Within DFT-PBEsol, Ba4Tl3InAs4 (space group Cm) is found to have an average distance from As to its 6 nearest neighbors of 3.057 Å.